DFT (r2SCAN) run on orthorhombic AuGe2 (Pnnm) finished: distance between nearest germanium atoms = 2.49 angstrom, shortest Au–Ge bond length = 2.55 angstrom
r²SCAN and r²SCAN+rVV10 run on triclinic SrIn(BF4)F2 (P1) finished: highest polar LO phonon frequency = 1162 cm⁻¹
r²SCAN with HSE06 band edges run on monoclinic CdSiAsP (Cc), Nb atom occupying a Si lattice site finished: E(+1/0) - E_VBM = 0.59 eV, E_CBM - E(+1/0) = 1.23 eV, E(0/−1) - E_VBM = 1.33 eV, E_CBM - E(0/−1) = 0.49 eV
DFT (r2SCAN) run on SrAg (Pnma), (101) surface, ending in Ag over 3 Sr finished: work function φ = 2.64 eV
DFT (r2SCAN) run on orthorhombic Mn2TeSe2 (Immm) finished: average Bader charge of Mn = 1.11 e, average Bader charge of Te = -0.59 e, average Bader charge of Se = -0.82 e
HSE06 with spin-orbit coupling where it matters, averaged at 300 K, over all directions run on orthorhombic Ga3AlN4 (Cmc2_1), carriers: holes finished: average effective mass of holes with the HSE06 hybrid functional = 1.61 m₀
DFT (r2SCAN) run on Zr4TcZn3 (P4/mmm) finished: Zr 4d PDOS per atom integrated over occupied states = 3.4, band center ε_4d − E_F of occupied Zr states = -1.82 eV, Tc 4d PDOS per atom integrated over occupied states = 6.3, band center ε_4d − E_F of occupied Tc states = -2.01 eV, Zn 3d PDOS per atom integrated over occupied states = 9.9, band center ε_3d − E_F of occupied Zn states = -7.22 eV
r²SCAN+rVV10 with HSE06 band edges run on orthorhombic Cd4TeSe3 (Pmm2), vacant Cd site, at (0, 0, 0) on Wyckoff site 1a, growth optimized to form this defect (remark: further charges may be stable) finished: formation energy for E_F in the middle of the band gap = 1.64 eV
DFT (r2SCAN) run on ZrTi5Zn4 (P4/mmm) finished: modulus of elasticity in shear = 58.4 GPa, modulus of elasticity = 151 GPa, Poisson's ratio = 0.29, calculated density = 6.04 g/cm³, bulk modulus (K) = 119 GPa, universal anisotropy = 2.3
DFT (r2SCAN) run on CoNiCu2 (R3m) (remark: metallic, and in good metals electrons carry most of the heat) finished: B/G = 2.52, longitudinal acoustic velocity = 5.58 km s⁻¹, transverse wave speed c_T = 2.84 km s⁻¹, v_m = 3.18 km s⁻¹, T_D = 425 K, minimum lattice thermal conductivity = 1.3 W/(m·K)
DFT (r2SCAN) run on tetragonal MgCrPt6 (P4/mmm) finished: worst-axis resistivity scaling figure of merit ρ_0 × λ = 14.0 ×10⁻¹⁶ Ω m²
DFT (r2SCAN) run on cubic V2MoFe(110) slab (Fm-3m), V2MoFe termination above V2MoFe finished: surface formation energy = 2.69 J m⁻²
DFT (PBEsol) run on orthorhombic Co3Pt2PdNi2 (Pmmm), -1.2% uniaxial strain parallel to [001] finished: total magnetic moment per atom = 1.01 μ_B/atom
DFT (r2SCAN) run on trigonal TlCrRuO6 (P312) finished: Curie–Weiss θ = -230 K
r²SCAN+SOC run on triclinic CaS2O3·6H2O (P-1), conduction electrons finished: (S²σ/τ)_max at room temperature = 3.6 ×10¹⁰ W/(m K² s), (S²σ/τ)_max at T = 600 K = 7.4 ×10¹⁰ W/(m K² s), (S²σ/τ)_max at T = 900 K = 8.4 ×10¹⁰ W/(m K² s)
DFT (r2SCAN) run on rhombohedral ScNbNi2Sn2 (R3m) finished: in-plane electron effective mass m*_ab = 0.84 m₀, effective mass of electrons along the crystallographic c axis = 0.85 m₀
hybrid DFT (HSE06) run on monoclinic In3Al2P3Sb2(010) slab (Cm), 4.2 Å slab finished: calculated direct band gap = 2.449 eV
DFT (r2SCAN) run on tetragonal Zr5TiIn4 (P4/mmm) finished: reflection dip wavelength λ_dip = 460 nm, dip reflectivity R_dip = 45 %
DFT (r2SCAN) run on YPt2GaSi (P4/nmm) finished: interband contribution to ε_2 at 0.5 eV = 84, interband contribution to ε_2 at 0.75 eV = 48, interband contribution to ε_2 at 1 eV = 29, interband contribution to ε_2 at 1.25 eV = 18, interband contribution to ε_2 at 1.5 eV = 14, interband contribution to ε_2 at 2 eV = 9.3
DFT (r2SCAN) run on Cs2Co3S4 (Ibam) finished: energy above hull (E_hull) = 0.0 meV/atom, atomization energy per atom = 3.90 eV per atom, calculated density = 4.29 g/cm³
DFT (r2SCAN) run on monoclinic Sr5Ga6O14 (P2_1/c) finished: root-mean-square displacement of Sr along one axis at 298 K = 0.098 angstrom, root-mean-square displacement of Ga along one axis at 298 K = 0.076 angstrom, root-mean-square displacement of O along one axis at 298 K = 0.097 angstrom
r²SCAN+rVV10 run on monoclinic MnH2S2 (C2/m) finished: cell volume per atom = 16.1 Å^3/atom
DFT (r2SCAN) run on orthorhombic Co2PtNi3(010) slab (Amm2), 7.7 Å slab finished: work function φ = 4.50 eV
r²SCAN shifted to the HSE06 gap run on Rb2CoPu3O12 (R-3m) finished: calculated absorption onset relative to the band gap = 0.21 eV, optical absorption edge at 10 μm⁻¹ (direct transitions only) = 2.87 eV, optical absorption coefficient for vertical transitions at a wavelength of 589 nm = 0.00 per μm, maximum theoretical PV efficiency for a 0.5-micrometer-thick absorber (direct absorption only) = 12.0 %